When TlCaPO4 (space group P2_1/m) is calculated with r2SCAN+SOC, the spin-splitting energy ΔE (VB) is 0.00 meV, the valence-band spin-splitting coefficient α is 0.00 eV Å, the conduction-band spin splitting is 0.00 meV and the conduction-band spin-splitting constant α is 0.00 eV Å.

We ran r2SCAN+SOC on (NH4)2NbOF5 (space group C2/c) and found that its spin-splitting energy ΔE (VB) is 0.00 meV, its valence-band spin-splitting coefficient α is 0.00 eV Å, its conduction-band spin splitting is 0.00 meV and its conduction-band spin-splitting constant α is 0.00 eV Å.

When Na5AuCl4 (space group I4/mmm) is calculated with r2SCAN+SOC, the spin-splitting energy ΔE (VB) is 0.00 meV, the valence-band spin-splitting coefficient α is 0.00 eV Å, the conduction-band spin splitting is 0.00 meV and the conduction-band spin-splitting constant α is 0.00 eV Å.

We ran r2SCAN+SOC on RbY2CuS4 (space group Cmcm) and found that its spin-splitting energy ΔE (VB) is 0.00 meV, its valence-band spin-splitting coefficient α is 0.00 eV Å, its conduction-band spin splitting is 0.00 meV and its conduction-band spin-splitting constant α is 0.00 eV Å.

When CaNTe (space group P21/c) is calculated with r2SCAN+SOC, the spin-splitting energy ΔE (VB) is 0.00 meV, the valence-band spin-splitting coefficient α is 0.00 eV Å, the conduction-band spin splitting is 0.00 meV and the conduction-band spin-splitting constant α is 0.00 eV Å.

When beta-Zn3(PO4)2 (space group P2_1/c) is calculated with r2SCAN+SOC, the spin-splitting energy ΔE (VB) is 0.00 meV, the valence-band spin-splitting coefficient α is 0.00 eV Å, the conduction-band spin splitting is 0.00 meV and the conduction-band spin-splitting constant α is 0.00 eV Å.

When PbCH5SBr3 (space group Pm) is calculated with r2SCAN+SOC, the spin-splitting energy ΔE (VB) is 3 meV, the valence-band spin-splitting coefficient α is 0.26 eV Å, the CB split-off energy is 1.68 eV, the conduction-band spin splitting is 74 meV and the conduction-band spin-splitting constant α is 1.2 eV Å.

When RbGaCl3 (space group P2_1/c) is calculated with r2SCAN+SOC, the spin-splitting energy ΔE (VB) is 0.00 meV, the valence-band spin-splitting coefficient α is 0.00 eV Å, the conduction-band spin splitting is 0.00 meV and the conduction-band spin-splitting constant α is 0.00 eV Å.

We ran r2SCAN+SOC on Cu2ZrSe3 (space group P21/m) and found that its spin-splitting energy ΔE (VB) is 0.00 meV, its valence-band spin-splitting coefficient α is 0.00 eV Å, its conduction-band spin splitting is 0.00 meV and its conduction-band spin-splitting constant α is 0.00 eV Å.

We ran r2SCAN+SOC on Rb2Mg3GeAs4 (space group C222) and found that its spin-splitting energy ΔE (VB) is 35 meV and its conduction-band spin splitting is 2 meV.

We ran r2SCAN+SOC on K2Sn(BO3)2 (space group R-3m) and found that its spin-splitting energy ΔE (VB) is 0.00 meV, its valence-band spin-splitting coefficient α is 0.00 eV Å, its conduction-band spin splitting is 0.00 meV and its conduction-band spin-splitting constant α is 0.00 eV Å.

We ran r2SCAN+SOC on Cs3Rb2ReO6 (space group C2/m) and found that its spin-splitting energy ΔE (VB) is 0.00 meV, its valence-band spin-splitting coefficient α is 0.00 eV Å, its conduction-band spin splitting is 0.00 meV and its conduction-band spin-splitting constant α is 0.00 eV Å.